| Crystal | Symmetry | Case | Theory | Remark | Result | expt. |
|---|---|---|---|---|---|---|
| fcc aluminum | - | Al-vacancy-assisted migration of Al-site Ag | r²SCAN | - | migration barrier in all three dimensions 0.77 eV; highest transition-state energy among solute hops 0.56 eV; diffusion activation energy Q 1.42 eV; vacancy formation energy 0.79 eV; E_b(sol–vac) (attraction positive) 0.13 eV | Al (fcc, Fm-3m): activation energy of diffusion = 1.21 eV (for Ag) |
| In2O3 | Ia-3 | Fe migration by the interstitial mechanism, bixbyite, charge +3, unpaired electrons: 5 | r²SCAN | - | migration barrier in all three dimensions 1.07 eV | - |
| 3C-silicon carbide | - | interstitial vanadium diffusion, q = +2, unpaired electrons: 3 | r²SCAN | If the spin changes on the way, to 1 unpaired electrons, the barrier in r2SCAN could be as low as 2.49 eV; If the spin changes on the way, to 1 unpaired electrons, the barrier in HSE06 could be as low as 2.58 eV | migration barrier in all three dimensions 2.89 eV | - |
| zinc blende gallium phosphide | - | F_{i} diffusion, q = -1 | r²SCAN | - | migration barrier in all three dimensions 1.11 eV | - |